{"formula": "Ba2 O9 Sn3 Sr1", "sg": "P-3m1", "xc": "DFT (PBE)", "unit cell volume [Å³]": 216.5, "number of formula units Z": 1}
{"formula": "In1 N4 Sc1 Y2", "sg": "C2/m", "xc": "DFT (PBEsol)", "unit cell volume [Å³]": 209.1, "number of atoms in the cell": 16}